Calculated properties

| Crystal | Symmetry | Method | Result |
|---|---|---|---|
| VRuAg$_{2}$ | #129 | r2SCAN | absorptive part of the interband relative permittivity at 3 eV 15; absorptive part of the interband relative permittivity at 5 eV 8.2 |
| Y$_{3}$Si$_{5}$ | #43 | r2SCAN | absorptive part of the interband relative permittivity at 0.5 eV 41; absorptive part of the interband relative permittivity at 0.75 eV 36; absorptive part of the interband relative permittivity at 1 eV 30; absorptive part of the interband relative permittivity at 1.25 eV 28; absorptive part of the interband relative permittivity at 1.5 eV 23; absorptive part of the interband relative permittivity at 2 eV 23 |
| Ca$_{2}$YMg$_{6}$ | #191 | r2SCAN | absorptive part of the interband relative permittivity at 0.5 eV 102; absorptive part of the interband relative permittivity at 0.75 eV 47; absorptive part of the interband relative permittivity at 1 eV 25; absorptive part of the interband relative permittivity at 1.25 eV 15; absorptive part of the interband relative permittivity at 1.5 eV 9.9; absorptive part of the interband relative permittivity at 2 eV 9.2 |
| Pd$_{5}$Cu$_{6}$Zn | #71 | r2SCAN | absorptive part of the interband relative permittivity at 3 eV 10; absorptive part of the interband relative permittivity at 5 eV 5.6 |
| Y2RuPd | P4/mmm | r2SCAN | absorptive part of the interband relative permittivity at 3 eV 9.8; absorptive part of the interband relative permittivity at 5 eV 8.6 |
| Sc4SnS2 | Cmcm | r2SCAN | absorptive part of the interband relative permittivity at 0.5 eV 59; absorptive part of the interband relative permittivity at 0.75 eV 36; absorptive part of the interband relative permittivity at 1 eV 21; absorptive part of the interband relative permittivity at 1.25 eV 18; absorptive part of the interband relative permittivity at 1.5 eV 14; absorptive part of the interband relative permittivity at 2 eV 12 |
| Rh4InGa3 | I4/mmm | r2SCAN | absorptive part of the interband relative permittivity at 3 eV 12; absorptive part of the interband relative permittivity at 5 eV 5.1 |
| TiCoRhGe | #216 | r2SCAN | absorptive part of the interband relative permittivity at 3 eV 27; absorptive part of the interband relative permittivity at 5 eV 12 |
| NiIr3Ge4 | Pm | r2SCAN | absorptive part of the interband relative permittivity at 0.5 eV 26; absorptive part of the interband relative permittivity at 0.75 eV 16; absorptive part of the interband relative permittivity at 1 eV 17; absorptive part of the interband relative permittivity at 1.25 eV 19; absorptive part of the interband relative permittivity at 1.5 eV 21; absorptive part of the interband relative permittivity at 2 eV 15 |
| Y$_{8}$CAs$_{3}$Se$_{3}$ | #166 | r²SCAN+rVV10 | absorptive part of the interband relative permittivity at 0.5 eV 29; absorptive part of the interband relative permittivity at 0.75 eV 11; absorptive part of the interband relative permittivity at 1 eV 4.3; absorptive part of the interband relative permittivity at 1.25 eV 5.7; absorptive part of the interband relative permittivity at 1.5 eV 5.0; absorptive part of the interband relative permittivity at 2 eV 3.2 |
| CaNiC$_{2}$ | #38 | r2SCAN | absorptive part of the interband relative permittivity at 3 eV 7.7; absorptive part of the interband relative permittivity at 5 eV 4.3 |
| rock salt TbSe | #225 | r2SCAN | absorptive part of the interband relative permittivity at 3 eV 1.3; absorptive part of the interband relative permittivity at 5 eV 5.9 |
| La$_{2}$MgCoSb | #123 | r²SCAN+rVV10 | absorptive part of the interband relative permittivity at 3 eV 14; absorptive part of the interband relative permittivity at 5 eV 8.2 |
| YTiGa | #129 | r2SCAN | absorptive part of the interband relative permittivity at 0.5 eV 32; absorptive part of the interband relative permittivity at 0.75 eV 23; absorptive part of the interband relative permittivity at 1 eV 24; absorptive part of the interband relative permittivity at 1.25 eV 20; absorptive part of the interband relative permittivity at 1.5 eV 21; absorptive part of the interband relative permittivity at 2 eV 19 |
| Sc2MgGa2 | P4/mbm | r2SCAN | absorptive part of the interband relative permittivity at 3 eV 9.7; absorptive part of the interband relative permittivity at 5 eV 11 |
| HfPdCu$_{2}$ | #59 | r2SCAN | absorptive part of the interband relative permittivity at 3 eV 18; absorptive part of the interband relative permittivity at 5 eV 11 |
| La$_{2}$Ni$_{3}$Si$_{5}$ | #72 | r2SCAN | absorptive part of the interband relative permittivity at 3 eV 15; absorptive part of the interband relative permittivity at 5 eV 12 |
| Ti$_{5}$Fe$_{6}$Al | #71 | r2SCAN | absorptive part of the interband relative permittivity at 0.5 eV 18; absorptive part of the interband relative permittivity at 0.75 eV 11; absorptive part of the interband relative permittivity at 1 eV 6.5; absorptive part of the interband relative permittivity at 1.25 eV 18; absorptive part of the interband relative permittivity at 1.5 eV 27; absorptive part of the interband relative permittivity at 2 eV 33 |
| RuPt$_{2}$Al$_{3}$ | #123 | r2SCAN | absorptive part of the interband relative permittivity at 0.5 eV 48; absorptive part of the interband relative permittivity at 0.75 eV 21; absorptive part of the interband relative permittivity at 1 eV 19; absorptive part of the interband relative permittivity at 1.25 eV 22; absorptive part of the interband relative permittivity at 1.5 eV 17; absorptive part of the interband relative permittivity at 2 eV 15 |
| CoTe$_{2}$I | #2 | r²SCAN+rVV10 | absorptive part of the interband relative permittivity at 3 eV 9.9; absorptive part of the interband relative permittivity at 5 eV 4.7 |
| LaAuSbS | R-3m | r²SCAN+rVV10 | absorptive part of the interband relative permittivity at 3 eV 13; absorptive part of the interband relative permittivity at 5 eV 7.4 |
| NiGe2 | C2/m | r2SCAN | absorptive part of the interband relative permittivity at 3 eV 21; absorptive part of the interband relative permittivity at 5 eV 11 |
| Ca4AuIn3 | P4/mmm | r2SCAN | absorptive part of the interband relative permittivity at 3 eV 7.2; absorptive part of the interband relative permittivity at 5 eV 4.0 |
| MgPdIr2O6 | Cmmm | r2SCAN | absorptive part of the interband relative permittivity at 3 eV 6.6; absorptive part of the interband relative permittivity at 5 eV 5.2 |
| Ca$_{2}$PtGa$_{3}$ | #8 | r2SCAN | absorptive part of the interband relative permittivity at 0.5 eV 34; absorptive part of the interband relative permittivity at 0.75 eV 48; absorptive part of the interband relative permittivity at 1 eV 34; absorptive part of the interband relative permittivity at 1.25 eV 32; absorptive part of the interband relative permittivity at 1.5 eV 21; absorptive part of the interband relative permittivity at 2 eV 19 |
| Fe$_{2}$AlGe | #123 | r2SCAN | absorptive part of the interband relative permittivity at 3 eV 12; absorptive part of the interband relative permittivity at 5 eV 9.9 |
| Pt$_{6}$AgB$_{3}$ | #8 | r2SCAN | absorptive part of the interband relative permittivity at 3 eV 13; absorptive part of the interband relative permittivity at 5 eV 8.0 |
| C14 CeOs$_{2}$ | - | r2SCAN | absorptive part of the interband relative permittivity at 3 eV 21; absorptive part of the interband relative permittivity at 5 eV 12 |
| Rh$_{3}$Pt$_{5}$ | #123 | r2SCAN | absorptive part of the interband relative permittivity at 0.5 eV 249; absorptive part of the interband relative permittivity at 0.75 eV 115; absorptive part of the interband relative permittivity at 1 eV 61; absorptive part of the interband relative permittivity at 1.25 eV 44; absorptive part of the interband relative permittivity at 1.5 eV 33; absorptive part of the interband relative permittivity at 2 eV 25 |
| YRh2Sb | P21/m | r2SCAN | absorptive part of the interband relative permittivity at 3 eV 12; absorptive part of the interband relative permittivity at 5 eV 9.2 |
| SrPt$_{2}$In$_{7}$ | #139 | r2SCAN | absorptive part of the interband relative permittivity at 3 eV 9.5; absorptive part of the interband relative permittivity at 5 eV 3.9 |
| V$_{6}$Mo$_{5}$Pd | #71 | r2SCAN | absorptive part of the interband relative permittivity at 0.5 eV 141; absorptive part of the interband relative permittivity at 0.75 eV 87; absorptive part of the interband relative permittivity at 1 eV 77; absorptive part of the interband relative permittivity at 1.25 eV 57; absorptive part of the interband relative permittivity at 1.5 eV 41; absorptive part of the interband relative permittivity at 2 eV 30 |